DFT results

| formula | space group | method | remark | total spin moment per formula unit [μB] |
|---|---|---|---|---|
| monoclinic Fe2CrP12 | P21/c | PBE | another spin order may be lower | 2.00 |
| tetragonal ZnV2CrN | P4/mmm | r²SCAN | doubtful | 0.49 |
| Heusler Ni2TiGa | Fm-3m | r2SCANh | - | 0.7 |
| cubic Th2Sc2O7 | Fd-3m | r²SCAN | - | 0.00 |
| BaSr2F7 | C2/m | r²SCAN | - | 1.0 |
| triclinic V2TaHg2S6 | P-1 | r2SCAN+rVV10 | - | 3.49 |
| monoclinic Mn2HgCuO6 | C2/m | r2SCANh | - | 0.00 |
| orthorhombic PdNb2Se6 | Cmc21 | r2SCAN+rVV10 | - | 0.00 |
| rhombohedral InFe8Ti3 | R3m | r²SCAN | - | 14.73 |
| PbCu6O2(SeO3)2Cl5 | C2/m | r2SCAN+U | - | 0.00 |
| monoclinic WRb4S5 | P21 | r²SCAN | - | 0.00 |
| AgMgCr4Se8 | F-43m | r²SCAN | - | 11.21 |